formula  symmetry  functional  result
Zr4Pb3C3  R-3m  r2SCAN  cell volume (hexagonal axes, 30 atoms) 573.3 Å³
cubic Mo3Sb  Pm-3n  WC  cell volume 132.3 Å³; number of atoms in the cell 8
trigonal Co5Al2Te3  P3m1  r2SCAN+rVV10  unit cell volume 351.2 Å³; number of atoms in the cell 20
tetragonal La4AuGa  P4/mmm  WC  unit cell volume (6 atoms) 169.2 Å³; volume per atom 28.20 Å³
Sm2O2Se  P-3m1  PBE  volume of the conventional unit cell (Z = 1) 94.45 Å³; volume per atom 18.89 Å³
monoclinic Y3SbSe6  Pm  r2SCAN+rVV10  unit-cell volume (Z = 2) 573.2 Å³
monoclinic Cd5HgTe6  C2/m  PET-MAD-S 1.6 (machine-learned potential)  volume of the conventional unit cell (24 atoms) 710.1 Å³
cubic Laves phase LaOs2  -  PBEsol  volume of the conventional unit cell 449.5 Å³; number of atoms in the cell 24
trigonal ordered GaSe0.75S0.25  P3m1  PBE+D3(BJ)  conventional cell volume (8 atoms) 191.7 Å³
cubic Ag2O  Pn-3m  PBEsol  unit cell volume 104.1 Å³; number of atoms in the cell 6
trigonal ScIn3O3  P-3m1  r2SCAN  cell volume V 232.8 Å³; number of atoms in the cell 14; volume per atom 16.63 Å³
ScTiSi  P4/nmm  vdW-DF-cx  volume of the conventional unit cell 106.9 Å³; number of atoms in the cell 6
tetragonal CoPtRh3Al3  P4mm  HSE06  unit-cell volume (Z = 1) 103.9 Å³
Rb2LiRhF6  R-3m  r2SCAN  conventional cell volume (hexagonal axes, Z = 6) 861.6 Å³; volume per atom 14.36 Å³
triclinic LiClF  P-1  r2SCAN+rVV10  cell volume V 97.98 Å³; number of atoms in the cell 6
Ruddlesden–Popper Ba3Zr2O7  -  PBE  unit cell volume (Z = 2) 393.9 Å³
orthorhombic K2LiGaAs2  Pmmn  r2SCAN+rVV10  unit cell volume 316.1 Å³; number of formula units Z 2
rhombohedral Ta2AlSe2  R-3m  rev-vdW-DF2  unit-cell volume (hexagonal axes, 15 atoms) 295.5 Å³
Ni2Te  P63/mmc  MS0  conventional cell volume 90.11 Å³; number of formula units Z 2
Al3S4  Fd-3m  PBEsol  conventional cell volume 998.6 Å³; number of formula units Z 8; volume per atom 17.83 Å³
trigonal Ti3TaZn2  P-3m1  HSE06  conventional cell volume (Z = 1) 96.73 Å³
tetragonal Ca2Sc5As5S2  I4/mmm  r2SCAN  unit cell volume (Z = 2) 593.6 Å³
orthorhombic RhB2  Pmmn  SG4  unit-cell volume 54.07 Å³; number of atoms in the cell 6
rhombohedral NaNbO3 (sodium niobium oxide)  R3m  r2SCAN+D3(BJ)-ATM  volume of the unit cell (hexagonal axes, Z = 3) 185.6 Å³; volume per atom 12.37 Å³